Calculated properties

Within PBEsol, SnGe₆Pb (R3m, rhombohedral) is found to have a unit-cell volume (hexagonal axes, Z = 3) of 630.5 Å³.

HgLu₂SiO₆ (P-1, triclinic) was studied in r²SCAN+rVV10, where its volume of the conventional unit cell equals 255.6 Å³ and its number of formula units Z equals 2.

Within r2SCAN, HgZnI4 (I-4) is found to have a cell volume V of 493.0 Å³, a number of formula units Z of 2 and a volume per atom of 41.08 Å³.

TaTiC₂ (C2/m, monoclinic) was studied in r2SCAN, where its volume of the conventional unit cell (Z = 4) equals 171.0 Å³.

Within optB86b-vdW, AsTeSe4 (C2/m) is found to have a conventional cell volume (12 atoms) of 298.8 Å³.

Within MACE-MPA-0+D3(BJ) (machine-learned potential), Cs4SnPb3Br12 (I4/m) is found to have a unit cell volume (Z = 2) of 1596 Å³.

Within r²SCAN+D3(BJ), GaYN2 (P-3m1) is found to have a unit cell volume of 114.0 Å³, a number of atoms in the cell of 8 and a volume per atom of 14.25 Å³.

BiFeZr (F-43m, cubic) was studied in r2SCAN, where its conventional cell volume equals 251.2 Å³, its number of formula units Z equals 4 and its volume per atom equals 20.93 Å³.

2H-WSSe was studied in PBE+D3(BJ), where its cell volume V equals 111.4 Å³ and its number of formula units Z equals 2.

Ni₃Mn (Pmmn, orthorhombic) was studied in MEAM (force field), where its unit cell volume (Z = 2) equals 90.67 Å³ and its volume per atom equals 11.33 Å³.

Within PBEsol, HfMoN2 (Pmmn) is found to have a unit cell volume of 84.11 Å³ and a number of formula units Z of 2.

Within PBEsol, Y₂PN₂ (I4/mmm, tetragonal) is found to have a volume of the conventional unit cell of 165.0 Å³, a number of atoms in the cell of 10 and a volume per atom of 16.50 Å³.

Within WC, BaCd2Ge2 (I4/mmm) is found to have a unit cell volume (Z = 2) of 243.0 Å³.

Fe₁₇ZnMg₆O₃₁N (P1, triclinic) was studied in r2SCAN, where its unit cell volume equals 583.5 Å³, its number of formula units Z equals 1 and its volume per atom equals 10.42 Å³.

Within r²SCAN+U, CsBaUO4 (I4mm) is found to have a unit cell volume of 274.1 Å³, a number of atoms in the cell of 14 and a volume per atom of 19.58 Å³.

Within r2SCAN, scheelite-type WBaO₄ is found to have a volume of the unit cell of 403.9 Å³ and a number of formula units Z of 4.

Ti₃MgSr₂O₉ (P4/mmm, tetragonal) was studied in r²SCAN+rVV10, where its unit-cell volume (Z = 1) equals 173.1 Å³.

Within MACE-MPA-0 (machine-learned potential), Ag₇Mo (I4/mmm, tetragonal) (remark: not the ground state) is found to have a unit-cell volume (16 atoms) of 285.6 Å³.

Within PBE, NiSc₂Y (Pnma, orthorhombic) is found to have a volume of the unit cell (Z = 4) of 360.8 Å³.

AlGaS2Se (Cm) was studied in PBEsol, where its cell volume equals 223.9 Å³ and its number of atoms in the cell equals 10.

Within MACE-MPA-0 (machine-learned potential), SnO₂ (P4₂/nmc, tetragonal) is found to have a volume of the conventional unit cell (Z = 2) of 70.59 Å³ and a volume per atom of 11.77 Å³.

ZrPtCoSi₂ (F222, orthorhombic) was studied in PET-OMat-S (machine-learned potential), where its unit cell volume (60 atoms) equals 890.0 Å³.

SnSe₂ (Fdd2, orthorhombic) was studied in SG4, where its volume of the conventional unit cell equals 2475 Å³, its number of formula units Z equals 24 and its volume per atom equals 34.38 Å³.

RhTi (P2/m, monoclinic) was studied in HSE06, where its conventional cell volume equals 87.53 Å³ and its number of atoms in the cell equals 6.